First-principles data

| crystal | symmetry | method | resistivity–mean free path product along the worst axis [×10⁻¹⁶ Ω m²] |
|---|---|---|---|
| La₃PdIn₁₁ | #123 | r2SCAN | 31.6 |